We ran PBEsol on LaO$_8$Sr$_2$Y in Cm, #8 and found that its volume of the unit cell (Z = 2) is 362.2 Å³.
When AlB$_5$N$_4$P$_2$ in P3m1, #156 is calculated with rVV10, the volume of the unit cell is 149.9 Å³, the number of formula units Z is 1 and the volume per atom is 12.49 Å³.
We ran r²SCAN+U on Cr$_2$Fe$_5$Li$_5$O$_{12}$ in C2, #5 and found that its volume of the unit cell (Z = 2) is 433.4 Å³ and its volume per atom is 9.030 Å³.
We ran SevenNet-l3i5 (machine-learned potential) on ordered CaTe$_{0.75}$Se$_{0.25}$ in Pm-3m, #221 and found that its volume of the unit cell is 249.4 Å³ and its number of atoms in the cell is 8.
We ran r2SCAN on Y5ZrN6 in C2/m and found that its volume of the unit cell (Z = 2) is 338.4 Å³ and its volume per atom is 14.10 Å³.
We ran PBE+D3(BJ) on MoNbS$_4$ in P-6m2, #187 and found that its volume of the unit cell (Z = 1) is 107.5 Å³.
When α-PbO2-type O$_2$Sn in Pbcn, #60 is calculated with vdW-DF, the volume of the unit cell is 155.8 Å³ and the number of atoms in the cell is 12.
When C$_2$KO$_2$Rb in Cmcm, #63 is calculated with PBEsol, the volume of the unit cell is 412.7 Å³, the number of formula units Z is 4 and the volume per atom is 17.20 Å³.